First-principles data

formula	symmetry	theory	result
Sc2Pt4Cu2B	I4/mmm	PBEsol	unit cell volume (Z = 2) 257.9 Å³; volume per atom 14.33 Å³
rhombohedral ZnSb2S	R3m, No. 160	optB88-vdW	unit cell volume (hexagonal axes) 338.8 Å³; number of formula units Z 3
tetragonal Bi3RbO4Cl2	P4/mmm, No. 123	r²SCAN+rVV10	unit cell volume (10 atoms) 196.4 Å³
Rb2Ni2V4O13	C2/m	PBE+U	unit cell volume 543.5 Å³; number of atoms in the cell 42; volume per atom 12.94 Å³
Eu3HgSTe3	R3m	PBEsol	unit cell volume (hexagonal axes) 703.5 Å³; number of formula units Z 3; volume per atom 29.31 Å³
PtTiCuAl3	Pmm2	r²SCAN+SOC	unit cell volume 101.2 Å³; number of formula units Z 1
hexagonal CoRuMn2Ge2	P-6m2, No. 187	AM05	unit cell volume (6 atoms) 75.22 Å³
cubic GaCu6Pt	Fm-3m, No. 225	r2SCAN	unit cell volume 396.8 Å³; number of formula units Z 4
tetragonal Si	P43212, No. 96	Tersoff (force field)	unit cell volume (12 atoms) 229.6 Å³
hexagonal CuKSe	P63/mmc, No. 194	r2SCAN	unit cell volume 144.5 Å³; number of atoms in the cell 6
Pb2Hg4SSe5	P3m1	HSE06	unit cell volume 382.2 Å³; number of formula units Z 1; volume per atom 31.85 Å³
anti-La2O3-type Mg3Sb2	-	optB86b-vdW	unit cell volume (5 atoms) 130.9 Å³
PtCoB2	I-4m2	CHGNet 0.3.0 (machine-learned potential)	unit cell volume 151.6 Å³; number of formula units Z 4
orthorhombic VZnKF6	Imma, No. 74	PBE+U	unit cell volume (Z = 4) 584.6 Å³
Ce3Ga3Ge2O10S3	P-62c	HSEsol	unit cell volume 639.2 Å³; number of formula units Z 2
orthorhombic Co2SrO4	Pmmn, No. 59	HSE06	unit cell volume 318.4 Å³; number of atoms in the cell 28
orthorhombic GeSb2SeTe3	Imm2, No. 44	r²SCAN+SOC	unit cell volume (14 atoms) 448.5 Å³
monoclinic MnBi7GdGe7Te20	Cm, No. 8	r²SCAN+rVV10	unit cell volume (Z = 2) 2246 Å³
chalcopyrite MgSiAs2	I-42d	PBEsol	unit cell volume (Z = 4) 372.8 Å³; volume per atom 23.30 Å³
ZnSc2CrO6	P-1	r²SCAN+U	unit cell volume (Z = 4) 441.6 Å³
tetragonal PbSr3Se4	I4/mmm, No. 139	r²SCAN+rVV10	unit cell volume 481.1 Å³; number of formula units Z 2
NiAs-type TiSb	P63/mmc, No. 194	r2SCAN	unit cell volume (Z = 2) 88.20 Å³
trigonal ZnCd2S2Se	P3m1, No. 156	PBE	unit cell volume (6 atoms) 151.5 Å³
monoclinic Zn2MoO7Te	P21, No. 4	BEEF-vdW	unit cell volume (22 atoms) 337.5 Å³